At the TASK level, CdHfO3 [R-3] shows a calculated VBM–CBM gap of 4.6 eV.